Task: estimate the HSE result for rhombohedral WTiC₂ (space group R3m).
Answer: softest optical mode frequency at q = 0 (negative if unstable) 210.1 1/cm